First-principles data

At the PBE level, tetragonal ordered Sc0.125Ga0.25Al0.625N [P-42m, no. 111] shows a conventional cell volume of 182.3 Å³ and a number of atoms in the cell of 16. According to r2SCAN+rVV10, triclinic Rb2NaNbS4 [P-1, no. 2] has a conventional cell volume (Z = 2) of 470.1 Å³.